Q: What does r²SCAN give for the (0 0 1) facet of YNiIn2 (Cmcm, #63) (In termination above YNi)?
A: The vacuum work function is 4.15 eV.

Task: estimate the r²SCAN+SOC result for tetraindium triselenide (Pnnm, #58) (remark: The undoped crystal's own electrons and holes change the coefficient by 10 μV/K or more up to 10¹⁸ per cm³ at 600 K and up to 10¹⁹ at 900 K, and the second set's often at heavier doping and lower temperature too. Those values, of which some even have their sign reversed, hang on the gap, and on giving electrons and holes the same relaxation time. r2SCAN usually makes a gap too narrow. HSE06 gives these bands a gap of 0.59 eV).
Answer: intrinsic Seebeck coefficient at room temperature with DOS scattering -488 μV K⁻¹, intrinsic Seebeck coefficient at 600 K with DOS scattering -297 μV K⁻¹ and intrinsic Seebeck coefficient at 900 K with DOS scattering -232 μV K⁻¹

Q: What does r²SCAN+U+rVV10 give for CoTeO4 (P2/m, #10) (at 300 K)?
A: The lattice contribution to the thermal conductivity along a within one grain of size 100 nm is 2.6 W/m-K, the κ_L ∥ b (within one 100 nm grain) is 19 W/m-K and the κ_L ∥ c (within one 100 nm grain) is 7.8 W/m-K.

Q: What does r²SCAN give for VAu4 (I4/m, #87) (at 300 K) (remark: metallic, and in good metals electrons carry most of the heat; the lattice part leaves out scattering by electrons, so may be too high)?
A: The κ_e at room temperature (Wiedemann–Franz, PBEsol) is 15 W/m-K, the lattice contribution to the thermal conductivity is 2.2 W/m-K, the κ_L (isotopically pure) is 2.2 W/m-K, the phonon thermal conductivity for a grain size of 100 nm is 1.7 W/m-K, the thermal diffusivity α (lattice only) is 0.93 mm²/s, the volumetric specific heat at constant volume is 2.37 MJ/(m³ K) and the heat-capacity-weighted anharmonic phonon linewidth as a percentage of frequency is 2.7.

Task: estimate the r²SCAN result for ordered Mg0.75Hg0.25Te (P-43m, #215).
Answer: band gap temperature coefficient near 300 K at fixed lattice (r2SCAN phonons) -0.512 meV/K

Task: estimate the r²SCAN shifted to the HSE06 gap result for LiVMoO6 (Cm, #8).
Answer: absorption threshold for vertical transitions at α = 1 μm⁻¹ 4.22 eV, computed absorption onset relative to the band gap 0.03 eV, absorption threshold for vertical transitions at α = 10 μm⁻¹ 4.55 eV, absorption coefficient at 589 nm from direct transitions 0.00 per μm and ideal PCE at 0.5 μm absorber thickness (direct transitions only) 0.0 %

Task: estimate the r²SCAN result for beryllium aluminate (Pnma, #62) (at 300 K).
Answer: frequency ω at which the normalized cumulative κ_L reaches 50% 166 cm⁻¹ and frequency ω at which the normalized cumulative κ_L reaches 90% 323 cm⁻¹

Task: estimate the r²SCAN+rVV10 result for the (0001) facet of HfTi2Te6 (P-31m, #162) (3 Te termination above HfTi2).
Answer: energy per unit area to cleave the crystal 22.6 meV/Å² and direction-averaged surface stress (tensile positive) 0.1 N/m

Q: What does r²SCAN give for the (0001) facet of YZnAl (P6_3/mmc, #194) (ZnAl termination above Y)?
A: The vacuum work function is 4.30 eV.

Q: What does r²SCAN give for ScAlSi (P-62m, #189)?
A: The optical reflectivity R at 450 nm is 54 %, the optical reflectivity R at 550 nm is 56 %, the optical reflectivity R at 633 nm is 57 % and the optical reflectivity R at 650 nm is 56 %.

Task: estimate the r²SCAN result for RaHf2N3 (P-3m1, #164) (no spin).
Answer: crystal density 11.73 g/cm^3, cohesive energy 6.25 eV per atom and N(E_F) 0.213 per eV per atom

Task: estimate the r²SCAN+rVV10 with HSE06 band edges result for MoTe2 on HfS3.
Answer: conduction-band edge of MoTe2 above that of HfS3 0.882 eV